First-principles data

* MnNbRh6 (Fm-3m, no. 225): DFT-PBE cell volume (Z = 4) 457.0 Å³